DFT results

crystal  symmetry  system  method  remark  result  lab value
RhAuZn2  I4/mmm  -  r2SCAN  -  permittivity at 633 nm (ε1) -5.1; permittivity at 633 nm (ε2) 14  -
CaMg5Pt2  No. 71  -  r2SCAN  -  states at the Fermi level per eV per atom of its element (Ca 3d) 0.55; states at the Fermi level per eV per atom of its element (Pt 5d) 0.18  -
CeGa2  P6/mmm  (0001) surface, ending in 2 Ga over Ce  r2SCAN  -  work function 4.4 eV  -
Sc2O3  R-3c  -  r2SCAN  -  energy above hull 37 meV/atom; cohesive energy 7.14 eV/atom; density 3.92 g/cm³  Sc2O3 (Ia-3): cohesive energy 7.07 eV per atom (heats of formation), density 3.86 g/cm³ (calculated theoretical (pore-free) density)
a-N18.18O45.45Si36.36  -  native oxygen interstitial (O_i)  HSE06  this method missed its lab check in oxides; a learned potential made the glass; HSE06 spreads holes too much in silica  standard deviation over sites of the vertical level above valence band (charge -1 to -2) 0.78 eV  -
ZnIn22SnO32(10-11)  No. 160  -  r2SCAN+rVV10  -  surface energy 0.7 J/m²  -
AuCu2Li  I-4m2  -  PET-MAD-S 1.6 (machine-learned potential)  -  lowest optical phonon at the zone centre (negative if imaginary) 103.1 cm⁻¹  -
Ti4Pd3Au2  C2/m  -  r2SCAN  -  states at Fermi level with spin-orbit coupling 0.67 per eV per atom  -
Zn(IO3)2  No. 4  -  r2SCAN + SOC  -  valence spin splitting 5 meV; conduction spin splitting 200 meV; conduction spin splitting coefficient α 1.0 eV Å  -
δ-NbN(100)/tetragonal WSi2(001)  -  -  r2SCAN+rVV10  -  work of separation 3.63 J/m²; shortest distance across 1.78 Å; contact potential -1.38 eV  -
Pt7Ga  No. 225  -  r2SCAN  -  mean Bader charge (Pt) -0.14 e; mean Bader charge (Ga) 0.98 e  -
Ba2MnIrO6  No. 225  -  HSE06  -  sizes of the largest moments within atomic spheres (Mn) 4.16 μB; sizes of the largest moments within atomic spheres (Ir) 1.16 μB; sizes of the largest moments within atomic spheres (O) 0.15 μB  -
InAu3Sn  No. 59  -  GAM  -  density of states within about 0.2 eV of the Fermi level 0.404 states/eV per atom  -
C16H14Cr2O4Se  No. 15  -  r2SCAN+rVV10  -  energy above hull 311 meV/atom; cohesive energy 5.02 eV/atom; density 1.93 g/cm³  -
Zn2NiCu  P4/mmm  -  r2SCAN  -  resistivity from phonons at 300 K (in the basal plane) 6.260 μΩ cm; resistivity from phonons at 300 K (along c) 3.695 μΩ cm; electron-phonon coupling constant λ 0.211; electrons' mean free path at 300 K 18.86 nm  -
TeSe2  No. 5  electrons as charge carriers  r2SCAN + SOC  The undoped crystal's own electrons and holes change the coefficient by 10 μV/K or more up to 10¹⁹ per cm³ at 900 K, and the second set's often at heavier doping and lower temperature too. Those values hang on the gap, and on giving electrons and holes the same relaxation time. r2SCAN usually makes a gap too narrow. HSE06 gives these bands a gap of 1.05 eV  highest power factor over relaxation time (300 K) 18 ×10¹⁰ W/(m K² s); highest power factor over relaxation time (600 K) 53 ×10¹⁰ W/(m K² s); highest power factor over relaxation time (900 K) 88 ×10¹⁰ W/(m K² s)  -
BaFe2OS2  No. 59  neutral iron vacancy (V_Fe), Fe-rich  r2SCAN  -  formation energy 0.5 eV  -
Ta4FeB  No. 124  -  r2SCAN + SOC  -  orbital moments (spins along c, Ta) -0.013 μB; orbital moments (spins along c, Fe) 0.100 μB; orbital moments (spins along a, Ta) -0.001 μB; orbital moments (spins along a, Fe) 0.041 μB  -
CdHg2S3  No. 5  neutral sulfur vacancy (V_S) (3-fold site), 24-atom cell, from the pure elements  HSE06+D3(BJ)  doubtful: it includes the strain energy of another functional's geometry  formation energy 2.0 eV  -
ZrPd6Al  P4/mmm  -  r2SCAN  -  field gradient Vzz (Zr) -0.03 ×10²¹ V/m²; field gradient Vzz (Al) -0.14 ×10²¹ V/m²; field gradient's asymmetry (Al) 0.00; quadrupole coupling size (Al) 0.488 MHz; highest NQR line (Al) 0.146 MHz  -
BaMgHF3  No. 63  -  r2SCAN  -  energy above hull 23 meV/atom; cohesive energy 4.57 eV/atom; density 4.30 g/cm³  -
V3NbFe2  P4/mmm  -  r2SCAN  doubtful  transverse speed of sound in a polycrystal 3.074 km/s; elastic Debye temperature 424.2 K  -
Ba6H8S  R-3  -  r2SCAN  -  electrons outside the atoms per formula unit 0.11  -
Sr4Ti3IrO12  No. 83  -  r2SCAN  -  mean phonon frequency (Sr) 126 cm-1; mean phonon frequency (Ti) 302 cm-1; mean phonon frequency (Ir) 202 cm-1; mean phonon frequency (O) 403 cm-1  -